DFT results

* (11-20) In$_2$Al$_3$P$_3$Sb$_2$ surface (space group #160), 6.2 Å film: DFT (LDA) surface electron affinity 4.95 eV
* Sr$_5$Ag$_2$Bi$_5$ (space group #12): r2SCAN+rVV10 shear modulus 20.1 GPa, Young's modulus 51.3 GPa, Poisson ratio 0.27, density 7.16 g/cm³, hydrostatic bulk modulus 36.3 GPa, universal anisotropy index 0.76
* Ga$_8$As$_7$N (space group #216): DFT (r2SCAN) specific heat at 300 K 0.337 J/(g K)
* Sc$_2$Te$_2$S (space group #11): r2SCAN+rVV10 formation energy -1.63 eV/atom
* Ba$_2$SrMgSe$_4$ (space group #10): DFT (PBEsol) formation energy -1.77 eV/atom
* La2Ir5Ge4 (space group Fmmm): DFT (r2SCAN) unscreened plasma energy of free electrons 3.63 eV, least unscreened plasma energy over polarisations 2.39 eV, lowest plasmon 15.77 eV, sunlight absorbed by an opaque piece 46 %, daylight through a 10 nm film 30 %, width of hyperbolic range 0.31 eV
* Na$_2$Sb$_2$SeS$_3$ (space group #12): DFT (PBEsol) electron effective mass 0.22 m_e
* KAuBr$_2$ (space group #194), on the lattice of KAuCl2: PET-MAD-S 1.6 (machine-learned potential) lowest optical phonon at the zone centre (negative if imaginary) -28.53 cm⁻¹
* 1L-ZrS$_2$/1L-GeS: r2SCAN+rVV10 binding energy 16.7 meV/Å², spacing 3.17 Å, interface dipole 0.262 eV
* Li$_2$VF$_4$ (space group #74): r2SCAN+U hole mass (along c) 44 m_e
* Li3Ce2ScSe6 (space group C2/m): DFT (r2SCAN) mean Bader basin volume (Li) 4.2 Å³, mean Bader basin volume (Ce) 20.8 Å³, mean Bader basin volume (Sc) 11.1 Å³, mean Bader basin volume (Se) 37.1 Å³
* TiCo$_2$As$_2$ (space group #164): SevenNet-l3i5 (machine-learned potential) volume 14.8 Å³/atom